r²SCAN gives NpCoBeP₂ (I4̄m2, No. 119) a states at the Fermi level per eV per atom of its element (Np 6d) of 0.29, a states at the Fermi level per eV per atom of its element (Np 5f) of 0.80, a states at the Fermi level per eV per atom of its element (Co 3d) of 0.82 and a states at the Fermi level per eV per atom of its element (P 3p) of 0.19.